Li5PS4Cl2 [Amm2] | r2SCAN | unit-cell volume 445.7 Å³ | number of formula units Z 2
L12 FePt3 [Pm-3m, No. 221] | r2SCAN | volume of the unit cell 58.96 Å³ | number of atoms in the cell 4
Ge3P4 [P31c, No. 159] | PBEsol | cell volume V (28 atoms) 600.8 Å³
Li2ZrF6 [P-31m, No. 162] | PBE | unit cell volume 104.1 Å³ | number of formula units Z 1
LiRh2Si [Immm, No. 71] | HSE06 | unit-cell volume (Z = 2) 93.51 Å³ | volume per atom 11.69 Å³
WZ GaAs | r2SCAN | cell volume V 91.58 Å³ | number of formula units Z 2 | volume per atom 22.89 Å³
PtTiNb2S8 [P3m1, No. 156] | HSE06+D3(BJ) | unit-cell volume 215.4 Å³ | number of atoms in the cell 12 | volume per atom 17.95 Å³
BaCa3Au [Pm-3m, No. 221] | r2SCAN | conventional cell volume (5 atoms) 205.3 Å³ | volume per atom 41.06 Å³
Sr8CaCu4Re3O24 [Pm-3m, No. 221] | r2SCAN | unit cell volume 508.4 Å³ | number of atoms in the cell 40 | volume per atom 12.71 Å³
MgZr2Si [P4/mmm] | SG4 | unit cell volume (Z = 1) 74.92 Å³
In2Al2GaAs5 [C2] | PET-MAD-S 1.6 (machine-learned potential) | unit-cell volume 498.4 Å³ | number of formula units Z 2
Li5YS4 [R3m, No. 160] | r2SCAN | unit cell volume (hexagonal axes) 547.8 Å³ | number of formula units Z 3 | volume per atom 18.26 Å³
SrMg2InZn [I4mm, No. 107] | PBEsol | unit-cell volume 253.4 Å³ | number of atoms in the cell 10 | volume per atom 25.34 Å³
TaNbGa [I4mm] | PBEsol | cell volume V (6 atoms) 100.7 Å³
RaAl2Sn2 [I4/mmm] | r2SCAN | conventional cell volume (10 atoms) 296.7 Å³ | volume per atom 29.67 Å³
ordered Cd0.5Hg0.5S0.5Te0.5 [P3m1, No. 156] | PBEsol+D3 | unit-cell volume 115.4 Å³ | number of atoms in the cell 4 | volume per atom 28.85 Å³
ScTiMo2C4 [R-3m, No. 166] | r2SCAN | cell volume V (hexagonal axes) 254.9 Å³ | number of atoms in the cell 24
Ba5Ho8Mn4O21 [I4/m, No. 87] | r2SCAN+U | volume of the unit cell 1091 Å³ | number of formula units Z 2 | volume per atom 14.35 Å³
TaNb2W6Al3 [Immm, No. 71] | r2SCAN | cell volume V 384.6 Å³ | number of formula units Z 2
YInAlN3 [P3m1] | PBEsol | unit-cell volume 70.42 Å³ | number of formula units Z 1 | volume per atom 11.74 Å³
baddeleyite (ZrO2) | rigid-ion Morse (force field) | unit cell volume 141.6 Å³ | number of formula units Z 4
HoMn6Sn6 [P6/mmm, No. 191] | r2SCAN | unit-cell volume (13 atoms) 249.9 Å³
rock-salt LuS [Fm-3m, No. 225] | PW91 | unit cell volume 156.5 Å³ | number of atoms in the cell 8 | volume per atom 19.56 Å³
Cs2Rb2BeAsP [R3m, No. 160] | BEEF-vdW | cell volume (hexagonal axes, Z = 3) 879.9 Å³
Nb2MnRu3 [P4/mmm, No. 123] | WC (remark: not the ground state) | conventional cell volume (6 atoms) 89.12 Å³
Hf6PdAu [Pm-3] | r2SCAN | cell volume (Z = 1) 159.6 Å³
BaCa3Pd8 [P3m1, No. 156] | r2SCAN | conventional cell volume 234.8 Å³ | number of formula units Z 1
PbCdMnCl6 [P-31c, No. 163] | r2SCAN+U+rVV10 | unit-cell volume (18 atoms) 470.2 Å³
Al7PSb6 [I-4m2, No. 119] | HSE06 | unit cell volume (28 atoms) 781.7 Å³
L12 Fe3Ga [Pm-3m] | PET-OMat-S (machine-learned potential) | unit cell volume (Z = 1) 48.83 Å³
KTaO3 [Pm-3m] | HSE06 | unit cell volume (Z = 1) 63.40 Å³
TlAlPo2 [I4/mcm, No. 140] | PBEsol | unit cell volume (16 atoms) 505.4 Å³